Computed values

CuMn3PbPd5 (001) (space group P4/mmm) was studied in r2SCAN meta-GGA (remark: on the Pd side of (001), next to Pd), where its r2SCAN E_act for H2S_ads dissociation equals 0.13 eV and its r2SCAN TS energy for H2S dissociation relative to the gas-phase molecule and clean surface equals -0.39 eV.
Within r2SCAN meta-GGA, AsPd3S5 (001) (space group P21/c) (remark: on (001), S next to Pd, H to As) is found to have a r2SCAN E_act for H2S_ads dissociation of 0.69 eV, a dissociative adsorption barrier of gas-phase H2S (r2SCAN) of 0.52 eV, a H2S dissociated-state energy with the fragments next to each other (r2SCAN meta-GGA) of 0.49 eV and a r2SCAN TS energy for H2S dissociation relative to the gas-phase molecule and clean surface of 0.52 eV.